formula & space group & functional & remark & result \\
\hline
DyCrO3 & Pnma & Boltzmann equation in r2SCAN+U & without scattering by spins & ratio of maximum to minimum directional lattice thermal conductivity at 300 K from the Boltzmann transport equation with r2SCAN+U 1.07; κ$_{lat}$ along the lowest-conductivity axis (T = 300 K, BTE, r²SCAN+U) 9.31 W/m·K; mean phonon thermal conductivity κ$_{ph}$ at 300 K calculated using r2SCAN with a Hubbard U correction 9.57 W/m·K \\
vanadium(III) oxyfluoride (VOF) & Pmn2$_{1}$ & Boltzmann equation in r2SCAN+U & without scattering by spins & ratio of maximum to minimum directional lattice thermal conductivity at 300 K from the Boltzmann transport equation with r2SCAN+U 1.59; κ$_{lat}$ along the lowest-conductivity axis (T = 300 K, BTE, r²SCAN+U) 7.95 W/m·K; orientation-averaged phonon thermal conductivity at T = 300 K from r²SCAN+U Boltzmann transport calculations 9.76 W/m·K; average lattice thermal conductivity at 300 K for a grain size of 50 nm (r2SCAN+U) 6.2 W/m·K \\